Calculations on the 151Eu Mössbauer spectrum of KEuP$_{3}$O$_{9}$ (P$\bar{6}$c2, #188) with r²SCAN yield an isomer shift against EuF3 (Eu) of -14.6 mm/s, a quadrupole coupling (Eu) of 0.56 mm/s, a field gradient Vzz (Eu) of 0.44 ×10²¹ V/m² and a field gradient's asymmetry (Eu) of 0.00.